First-principles data

Crystal & Space group & Functional & Other spins edge below the valence band top [eV] & Other spins edge above the conduction band bottom [eV] \\
\hline
MgFeV(P$_{2}$O$_{7}$)$_{2}$ & P1 & r2SCAN+U & 1.67 & 1.93 \\
Cs2AgNpI6 & P-3m1 & r2SCAN+U & 0.23 & 0.30 \\
Sr$_{2}$PaNpS$_{6}$ & P2$_{1}$/c & r2SCAN+rVV10 & 1.65 & 0.09 \\